| Formula | Space group | Case | Functional | Remark | Surface electron affinity (EA) [eV] |
|---|---|---|---|---|---|
| Ga6Te5Se | Cm | two-dimensional crystal, 2 layers thick | DFT-LDA | doubtful | 4.01 |